First-principles data

SrTaP₂O₈ (C2/m), +2% isotropic strain within the (001) plane by DFT-PBEsol => lowest optical phonon at the zone centre (negative if imaginary) 45.00 cm⁻¹
ordered HgBr₁.₅I₀.₅ (Cm), pressure: 1 GPa by rVV10 => lowest optical phonon at the zone centre (negative if imaginary) 17.73 cm⁻¹
AgGa₃As₂Se₂ (P4̄m2) by DFT (LDA) => lowest optical phonon at the zone centre (negative if imaginary) 34.36 cm⁻¹
L12 Ni₃Fe (Pm3̄m), uniaxially strained by -3% along [110] by EAM (force field) => lowest optical phonon at the zone centre (negative if imaginary) 200.2 cm⁻¹
H₄SnNCl₃ (R3), pressure: 4.5 GPa by DFT (LDA) => lowest optical phonon at the zone centre (negative if imaginary) 43.04 cm⁻¹
Hg₃S₂Se (Imm2), in the unit cell of Cd₃S₂Se by PET-MAD-S 1.6 (machine-learned potential) => lowest optical phonon at the zone centre (negative if imaginary) 18.44 cm⁻¹
WOCl4 (I4) by rVV10 => lowest optical phonon at the zone centre (negative if imaginary) 83.46 cm⁻¹
KIF₂ (P6₃/mmc), -3% isotropic strain within the (101̄0) plane by HSEsol => lowest optical phonon at the zone centre (negative if imaginary) -35.61 cm⁻¹
Cu₂HgZrSe₂Te₂ (Fmm2), -1% isotropic strain within the (100) plane by DFT (r2SCAN) => lowest optical phonon at the zone centre (negative if imaginary) 24.76 cm⁻¹
CrB-type yttrium monosilicide by hybrid DFT (HSE06) => lowest optical phonon at the zone centre (negative if imaginary) 154.8 cm⁻¹
Sr5Ga5Sn (P-6m2) by PET-MAD-S 1.6 (machine-learned potential) => lowest optical phonon at the zone centre (negative if imaginary) 59.46 cm⁻¹
HgPbF6 (R-3), on the lattice of HgSnF6 by PET-MAD-S 1.6 (machine-learned potential) => lowest optical phonon at the zone centre (negative if imaginary) 63.37 cm⁻¹
Cu₂B₂S₃Se (C2), -2% isotropic strain within the (001) plane by DFT-PBEsol => lowest optical phonon at the zone centre (negative if imaginary) 78.29 cm⁻¹, mean electronic relative permittivity 9.171, long-wavelength refractive index (mean over directions) 3.028
NbCoRuSi₂ (I4̄m2), in the unit cell of NbCoNiSi₂ by HSE12 (remark: doubtful: the cells may be in different spin or electronic states, so their differences needn't come from the stated change) => lowest optical phonon at the zone centre (negative if imaginary) 126.2 cm⁻¹
RaMgSbH (P3m1) by PET-MAD-S 1.6 (machine-learned potential) => lowest optical phonon at the zone centre (negative if imaginary) 71.91 cm⁻¹
LiAgAl₂Te₄ (I4̄) by hybrid DFT (HSE06) => lowest optical phonon at the zone centre (negative if imaginary) 42.17 cm⁻¹
ordered Ga₀.₇₅Al₀.₂₅N (R3m), uniaxially strained by +1.6% along [112̄0] by PET-OMat-S (machine-learned potential) => lowest optical phonon at the zone centre (negative if imaginary) 104.2 cm⁻¹
Ba₂LaNbO₆ (C2/m), +2% axial strain along [100] at fixed cross-section by PET-MAD-S 1.6 (machine-learned potential) => lowest optical phonon at the zone centre (negative if imaginary) 45.60 cm⁻¹
stannite Cu₂HgSnS₄ by PET-OMat-S (machine-learned potential) => lowest optical phonon at the zone centre (negative if imaginary) 43.55 cm⁻¹
indium(II) selenide (C2/m) by HSE06+D3 => lowest optical phonon at the zone centre (negative if imaginary) 66.46 cm⁻¹
La₂SSeH₂ (P3̄m1), in the unit cell of Y₂SSeH₂ by DFT (r2SCAN) => lowest optical phonon at the zone centre (negative if imaginary) 123.0 cm⁻¹, mean electronic relative permittivity 7.594, long-wavelength refractive index (mean over directions) 2.756, birefringence (extraordinary less ordinary index) -0.039
Cs₂AgAuTe₂ (P6̄m2), +1% axial strain along [0001] at fixed cross-section by BEEF-vdW => lowest optical phonon at the zone centre (negative if imaginary) 27.19 cm⁻¹
Cs6OTe2 (Fm-3m) by DFT-PBEsol => lowest optical phonon at the zone centre (negative if imaginary) 21.44 cm⁻¹, mean electronic relative permittivity 4.748, long-wavelength refractive index (mean over directions) 2.179, birefringence (extraordinary less ordinary index) 0.000
greenockite (cadmium(II) sulfide), shear strain of +1.5% between the [0001] and [11̄00] directions by DFT-PBEsol => lowest optical phonon at the zone centre (negative if imaginary) 43.60 cm⁻¹, mean lattice thermal conductivity at 300 K 12.88 W/(m K), lattice thermal conductivity across the c axis at 300 K 12.73 W/(m K), lattice thermal conductivity along the c axis at 300 K 13.19 W/(m K), mean lattice thermal conductivity at 300 K with a single isotope of each element 13.51 W/(m K); vs lab value: unstrained CdS (P63mc): thermal conductivity 0.2 W/(cm K) (300 K); unstrained CdS (greenockite, P63mc): thermal conductivity 14 W/(m K) (in the basal plane); unstrained CdS (wurtzite, P63mc): thermal conductivity 0.2 W/(cm K) (along c)
Ir₂CoGe₄ (C2/m) by DFT-PBEsol => lowest optical phonon at the zone centre (negative if imaginary) 96.50 cm⁻¹
W₃MoS₃Se₅ (P3m1), +1% isotropic strain within the (0001) plane by r2SCAN+D3(BJ) => lowest optical phonon at the zone centre (negative if imaginary) 16.43 cm⁻¹
Ni₅Al₃ (Cmmm), +1% isotropic strain within the (010) plane by DFT (r2SCAN) => lowest optical phonon at the zone centre (negative if imaginary) 120.4 cm⁻¹
RbClF (I4/mmm) by vdW-DF-cx => lowest optical phonon at the zone centre (negative if imaginary) 47.13 cm⁻¹
TiNb₂GaC₃ (R3m) by DFT-PBEsol => lowest optical phonon at the zone centre (negative if imaginary) 36.86 cm⁻¹
zinc diiodide (P3̄m1), in the unit cell of ZnAt₂ by r2SCAN+D3(BJ) => lowest optical phonon at the zone centre (negative if imaginary) 45.67 cm⁻¹
In₂SnO₅ (Cmcm) by PET-OMAD-S (machine-learned potential) => lowest optical phonon at the zone centre (negative if imaginary) 84.67 cm⁻¹
Pb₃CdSSe₃ (Cm) by hybrid DFT (HSE06) => lowest optical phonon at the zone centre (negative if imaginary) 36.49 cm⁻¹